When Ba5SrIn6 (Immm) is calculated with r²SCAN, the volume is 38 Å3/atom.

When Mg6SO3Se2 (P1) (+1% biaxial strain in the (100) plane) is calculated with r²SCAN, the volume is 18 Å3/atom.

When Ag2CuPdF6 (P2_1/c, No. 14) is calculated with r²SCAN, the volume is 13 Å3/atom.

We ran PBEsol on BaGaBi (P3m1, No. 156) and found that its volume is 33 Å3/atom.

When TaZn (P4/mmm, No. 123) is calculated with HSE06, the volume is 16 Å3/atom.

We ran rev-vdW-DF2 on NbMo2PtSe8 (P2/m, No. 10) and found that its volume is 21 Å3/atom.

We ran LDA on NiCuTe (F-43m, No. 216) ((001) in-plane biaxial strain of -3%) and found that its volume is 16 Å3/atom.

We ran MACE-MPA-0 (machine-learned potential) on CaNi4Sb2 (R-3m, No. 166) and found that its volume is 17 Å3/atom.